DFT results

Mn₃B₄ [Immm, orthorhombic] was studied in DFT-PBEsol, where its current-weighted electron mean free path at 300 K equals 3.2 nm and its transport spin polarization P (majority minus minority) equals -36 %.